Computed values

formula  symmetry  method  remark  result
zinc blende ZnS  F-43m, no. 216  Stillinger-Weber (force field)  -  unit-cell volume 158.0 Å³; number of atoms in the cell 8; volume per atom 19.75 Å³
Pd2NiRu5  I4/mmm  r2SCAN+rVV10  -  unit-cell volume (Z = 2) 214.1 Å³
K2CaMgBr6  P21/c  r2SCAN+rVV10  -  unit-cell volume 605.6 Å³; number of formula units Z 2; volume per atom 30.28 Å³
Hg2OS  I-42d, no. 122  DFT (PBEsol)  -  unit-cell volume 339.0 Å³; number of atoms in the cell 16
LuIrSn  P-62m  r2SCAN meta-GGA  -  unit-cell volume (9 atoms) 181.7 Å³
ScIn2N3  Immm, no. 71  DFT (PBEsol)  -  unit-cell volume 145.5 Å³; number of formula units Z 2
PbSi4C5  I-4, no. 82  SevenNet-l3i5 (machine-learned potential)  -  unit-cell volume (20 atoms) 234.0 Å³
Zr3Nb2Al3  P63/mcm, no. 193  DFT (PBEsol)  -  unit-cell volume 300.3 Å³; number of formula units Z 2
ScIn2AlN4  Cmmm, no. 65  OFR2  -  unit-cell volume 181.0 Å³; number of atoms in the cell 16; volume per atom 11.31 Å³
HfH2Se2  C2/m, no. 12  r2SCAN+D3(BJ)  doubtful  unit-cell volume (10 atoms) 209.9 Å³
CaMg2Se3  P-3m1, no. 164  HSE06 hybrid DFT  -  unit-cell volume 133.1 Å³; number of formula units Z 1; volume per atom 22.19 Å³
V7Cu  I4/mmm, no. 139  DFT (PBEsol)  -  unit-cell volume (16 atoms) 204.5 Å³